DFT results

r2SCAN meta-GGA predicts that monoclinic LaV₃O₉ in P2₁/m, No. 11 has a highest mode slope of 3.0 cm-1/GPa, a highest mode Gruneisen parameter of 0.19, a least Gruneisen parameter of modes from 50 cm-1 of -0.9 and a bulk modulus of 61 GPa.